Calculations on Zr3O7 (P-1, #2) with r2SCAN+rVV10 yield a mass density of 5.31 g/cm³, an E_hull (compound itself excluded from the hull) of 45 meV/atom and an atomisation energy per atom of 7.17 eV atom⁻¹. Calculations on Zn3AgPd2 (P4/mmm, #123) (spin-unpolarized) with r2SCAN yield a mass density of 9.86 g/cm³, an atomisation energy per atom of 2.98 eV atom⁻¹ and a total DOS at the Fermi energy of 0.269 per eV per atom. With PBEsol, we obtain for ZnZrGe2 (P4/nmm, #129) a mass density of 7.492 g/cm³, a ⟨d_NN⟩ of 2.679 Å, a cell parameter a of 3.808 Å, a c of 9.226 Å and an average Zn-site bond length (8 nearest neighbors) of 2.660 Å. With r2SCAN+rVV10, we obtain for RhZrSbSe5 (C2/m) a mass density of 6.11 g/cm³, an E_hull (compound itself excluded from the hull) of 89 meV/atom, an atomisation energy per atom of 4.31 eV atom⁻¹ and a total DOS at the Fermi energy of 0.27 per eV per atom. With r2SCAN+rVV10, we obtain for sodium aluminate (NaAlO2) (Pnma, #62) a mass density of 2.96 g/cm³, an E_hull (compound itself excluded from the hull) of 41 meV/atom and an atomisation energy per atom of 5.44 eV atom⁻¹. In experiments on NaAlO2 (β, Pna21), the density is 2.693 g/cm³. Calculations on amorphous Ga38Bi36Te26 oxide with r2SCAN+rVV10 (remark: a learned potential made the glass) yield a ρ of 6.599 g/cm³, a tensile modulus of 55.165 GPa, an average coordination number of the cations of 4.731, an average bond length d_avg of 2.086 Å and an energy of formation of -1.508 eV atom⁻¹. With r2SCAN, we obtain for Co7Ti (Fm-3m, #225) a mass density of 8.44 g/cm³, an atomisation energy per atom of 4.77 eV atom⁻¹ and a total DOS at the Fermi energy of 0.49 per eV per atom. With r2SCAN+U, we obtain for Mn3(AsO4)2 (I-4) a mass density of 4.57 g/cm³ and an E_hull (compound itself excluded from the hull) of -17 meV/atom. Calculations on In2AlPSb2 (P3m1) with r2SCAN yield a mass density of 4.909 g/cm³, a ⟨d_NN⟩ of 2.598 Å, a cell parameter a of 4.393 Å, a c of 10.75 Å and an average P-site bond length (4 nearest neighbors) of 2.579 Å. Calculations on Bi2Al4SeS (I-4m2, #119) with r2SCAN yield a mass density of 5.905 g/cm³, a ⟨d_NN⟩ of 2.634 Å, a cell parameter a of 5.684 Å, a c of 11.09 Å and an average Al-site bond length (6 nearest neighbors) of 2.824 Å. Calculations on In6AuCs3 (Pm-3m, #221) with r2SCAN yield a mass density of 5.49 g/cm³, an E_hull (compound itself excluded from the hull) of 105 meV/atom, an atomisation energy per atom of 2.19 eV atom⁻¹ and a total DOS at the Fermi energy of 0.27 per eV per atom. Calculations on MgAgAs-type PbAuY with r2SCAN yield a mass density of 10.43 g/cm³, an E_hull (compound itself excluded from the hull) of -97 meV/atom, an atomisation energy per atom of 4.28 eV atom⁻¹ and a total DOS at the Fermi energy of 0.03 per eV per atom. With r2SCAN, we obtain for Al3Cu2 (P-3m1, #164) a mass density of 4.75 g/cm³, an E_hull (compound itself excluded from the hull) of 29 meV/atom, an atomisation energy per atom of 3.91 eV atom⁻¹ and a total DOS at the Fermi energy of 0.19 per eV per atom. With r2SCAN+U, we obtain for Li5Cu(PO4)2 (P21/m) a mass density of 2.98 g/cm³ and an E_hull (compound itself excluded from the hull) of 14 meV/atom. Calculations on amorphous Ge29As22Se27S22 with r2SCAN+rVV10 (remark: a learned potential made the glass) yield a ρ of 4.01 g/cm³. With r2SCAN, we obtain for copper indium sulfide (CuInS2) (P1, #1) a mass density of 4.738 g/cm³, a ⟨d_NN⟩ of 2.339 Å, a cell parameter a of 6.770 Å, a b lattice parameter of 6.771 Å and a c of 7.848 Å. Experiment gives CuInS2 (roquesite, I-42d) a density of 4.8 g/cm³ (calculated from X-ray cell).